At the DFT-HSE06 level, the (110) surface of Ca4PNSe in Cmcm (ending in half a plane of Ca over Ca, from the bulk band edges) shows a surface electron affinity χ of 0.7 eV.
At the DFT-r2SCAN level, Cu2MnSnSe2S2 in C2 shows a 5p orbital population per Sn atom (occupied states) of 2.0, a 4p orbital population per Se atom (occupied states) of 4.8, a DOS-weighted average of E − E_VBM over occupied Se 4p states of -3.58 eV, a 3p orbital population per S atom (occupied states) of 4.8 and a DOS-weighted average of E − E_VBM over occupied S 3p states of -4.17 eV.